Calculated properties

SrPaNb2O8 (space group I-4) / DFT (r2SCAN) / volume of the unit cell (Z = 2) 326.4 Å³
YZrInAl (space group P4mm) / MS-B86bl / volume of the unit cell (Z = 1) 91.64 Å³ / volume per atom 22.91 Å³
BaLaCuSe4 (space group I4mm) / MS1 / volume of the unit cell 355.9 Å³ / number of atoms in the cell 14
InGa3N4 (space group Pm-3m) / SevenNet-0 (machine-learned potential) / volume of the unit cell 87.25 Å³ / number of formula units Z 1
V3NbRu2 (space group P4/mmm) / SevenNet-l3i5 (machine-learned potential) / volume of the unit cell 85.87 Å³ / number of formula units Z 1
Ti3TaPd2 (space group P4/mmm) / DFT (r2SCAN) / volume of the unit cell (6 atoms) 97.86 Å³
RhAl3 (space group P6_3/mmc) / hybrid DFT (HSE06) / volume of the unit cell 120.6 Å³ / number of formula units Z 2 / volume per atom 15.08 Å³
CsYCdI6 (space group P312) / r2SCAN+rVV10 / volume of the unit cell (9 atoms) 437.4 Å³
AgAl5 (space group P4/mmm) / OFR2 / volume of the unit cell 96.20 Å³ / number of formula units Z 1
RbVO3 (space group Pbcm) / DFT-PBEsol / volume of the unit cell 340.7 Å³ / number of atoms in the cell 20
Ta6C3N (space group R3) / DFT (r2SCAN) / volume of the unit cell (hexagonal axes) 379.5 Å³ / number of formula units Z 3
TiAl8 (space group I4/mmm) / PET-MAD-S 1.6 (machine-learned potential) / volume of the unit cell 286.0 Å³ / number of atoms in the cell 18